DFT results

r²SCAN gives rhombohedral Ti8C5 (R-3m) a ΔE_hull of 53 meV per atom, a cohesive energy of 6.63 eV per atom and a volumetric mass density of 4.60 g/cm^3.
r²SCAN gives orthorhombic Ti2IrPt (Cmmm) a net spin moment of 0.0 μB/atom.
r²SCAN gives ScHf2Pt9 (P4/mmm) an optical dielectric constant (real part, 633 nm) of 19 and a dielectric loss factor ε″ at 633 nm wavelength of 39.
r²SCAN gives monoclinic Mg3HfZr2N6 (C2/m) an rms atomic displacement of magnesium per Cartesian direction at 298 K of 0.074 Å, an rms atomic displacement of hafnium per Cartesian direction at 298 K of 0.055 Å, an rms atomic displacement of zirconium per Cartesian direction at 298 K of 0.056 Å and an rms atomic displacement of nitrogen per Cartesian direction at 298 K of 0.062 Å.
r²SCAN+rVV10 gives monoclinic Tl3AcSb2Te6 (C2/m) a shortest Sb–Te bond length of 3.08 Å, a shortest Ac–Te bond length of 3.29 Å and a shortest Tl–Te bond length of 3.32 Å.
PET-OMat-S (machine-learned potential) predicts that trigonal CaYPd2As2 (P-3m1) has a lowest optical phonon frequency at Γ (imaginary shown as negative) of 46.56 cm-1.
PBEsol with the coupling to phonons gives VB3 (R-3m) an electronic specific heat coefficient γ of 2.70 mJ/(mol K²).
HSE06 with spin–orbit coupling gives free carriers (electrons) in hexagonal YZnSn (P63/mmc) an absolute Seebeck coefficient S(T = 300 K) at doping level N = 1e+18 cm⁻³ of -12 uV/K, an absolute Seebeck coefficient S(T = 300 K) at doping level N = 1e+19 cm⁻³ of -12 uV/K, an absolute Seebeck coefficient S(T = 300 K) at doping level N = 1e+20 cm⁻³ of -12 uV/K and an absolute Seebeck coefficient S(T = 300 K) at doping level N = 1e+21 cm⁻³ of -9 uV/K.